We ran r²SCAN on the Ba₂CaSeO₆(100) surface [Fm-3m, cubic] (CaSeO₄-terminated, with O beneath, from the bulk band edges) and found that its surface EA is 2.64 eV.

We ran r²SCAN on the Zn₃Ta₂O₈(001) surface [C2/c, monoclinic] (terminated by a half-occupied layer of Zn, with 2 O beneath, from the bulk band edges) and found that its surface EA is 2.85 eV.

We ran GGA-PBEsol on the MgRuO₄(001) surface [P2₁/c, monoclinic] (film thickness 5.0 Å) and found that its surface EA is 5.24 eV.

When the Cu₂BeGeTe₄(110) surface [I-4, tetragonal] (CuGeTe₂-terminated, with CuBeTe₂ beneath, from the bulk band edges) is calculated with HSE, the surface EA is 4.53 eV.

When a sheet of InSbTe3 [Pnma] (3 layers) is calculated with BEEF-vdW, the surface EA is 4.62 eV.

When the Gd₂NiO₄(110) surface [I4/mmm, tetragonal] (terminated by a half-occupied layer of O, with Gd₂NiO₂ beneath, from the bulk band edges) is calculated with HSE, the surface EA is 2.87 eV.

When the LaIrO₃(001) surface [Pnma, orthorhombic] (terminated by 2 O, with O beneath, from the bulk band edges) is calculated with HSE, the surface EA is 2.73 eV.

We ran HSE on the Ag₂Pd(SO₄)₂(010) surface [P-1, triclinic] (O-terminated, with AgSO beneath, from the bulk band edges) and found that its surface EA is 5.01 eV.

When the (100) surface of C14H12N4PbS2 [Pc] (ending in H over half a plane of C, N, H (out of HS) and C, from the bulk band edges) is calculated with HSE, the surface EA is 2.45 eV.

We ran TASK on the MgCdS₂(010) surface [Cm, monoclinic] (film thickness 8.1 Å) and found that its surface EA is 2.52 eV.

We ran HSE on the CaYCuTe₃(010) surface [P2₁/m, monoclinic] (film thickness 6.3 Å) and found that its surface EA is 3.62 eV.

When the chalcopyrite ZnSiP₂(110) surface (ZnSiP₂-terminated, with ZnSiP₂ beneath, from the bulk band edges) is calculated with HSE, the surface EA is 3.91 eV.

We ran HSE on the VTe₄(101) surface [P4/mcc, tetragonal] (Te-terminated, with Te and V beneath, from the bulk band edges) and found that its surface EA is 4.82 eV.

When an atomically thin sheet of Ge₆SnSe₈ [R-3, rhombohedral] (1 monolayer) is calculated with r²SCAN, the surface EA is 4.71 eV.

When the (100) surface of Cu3PSe4 [Pmn21] (ending in Cu2Se2 over CuPSe2, from the bulk band edges) is calculated with HSE, the surface EA is 4.92 eV.

We ran HSE on the Ba₂ErCl₇(010) surface [P2₁/c, monoclinic] (Cl-terminated, with Er beneath, from the bulk band edges) (remark: 4f levels left out) and found that its surface EA is 2.11 eV.

When the cristobalite-type BPO₄(112) surface [I-4, tetragonal] (terminated by a half-occupied layer of O, with 2 O and BP beneath, from the bulk band edges) is calculated with HSE, the surface EA is 1.93 eV.

When the Ca₃Al₂P₄(10-1) surface [C2/c, monoclinic] (Al-terminated, with CaP beneath, from the bulk band edges) is calculated with HSE, the surface EA is 2.38 eV.

We ran r2SCAN+rVV10 on the Cu₂InAlTe₄(101) surface [I-4, tetragonal] (Te-terminated, with Al beneath, from the bulk band edges) and found that its surface EA is 4.00 eV.

We ran HSE on a (001) film of Tl2ZrBr6 (about 12 Å thick (on the ordered crystal's own axes), with Cl for the outermost Br) and found that its EA is 3.65 eV.

We ran r²SCAN on the (001) surface of Sr2BiGaO6 [I4/m] (ending in Sr2O2 over BiGaO4, from the bulk band edges) and found that its surface EA is 3.26 eV.

When the Zn₄P₆ON₁₂(100) surface [I-43m, cubic] (terminated by a half-occupied layer of P, with 2 Zn beneath, from the bulk band edges) is calculated with HSE, the surface EA is 2.68 eV.

We ran HSE on the Rb₃Cd₂Cl₇(100) surface [I4/mmm, tetragonal] (film thickness 7.8 Å) and found that its surface EA is 2.91 eV.

We ran r2SCAN+rVV10 on the Ag₂CdSiTe₂Se₂(001) surface [C2, monoclinic] (terminated by a half-occupied layer of Cd, with Te beneath, from the bulk band edges) and found that its surface EA is 4.52 eV.